Calculated properties

formula, space group, functional, remark, result
CrIrPt, I4mm, r2SCAN, -, Cr-site μ_spin magnitude (incl. SOC) 2.43 μB
AgCd5, I4/mcm, PET-MAD-S 1.6 (machine-learned potential), doubtful: the cell is unstable against strain in DFT, C44 13.45 GPa; Poisson's ratio from the Hill-averaged bulk and shear moduli 0.420
MgCuP, "F4̄3m, no. 216", r2SCAN, -, average Mg Bader charge 1.65 e; average Cu Bader charge 0.10 e; average P Bader charge -1.76 e
Hf₈Tl₃PbC₄, "Pmm2, no. 25", r2SCAN, -, formation enthalpy -0.73 eV/atom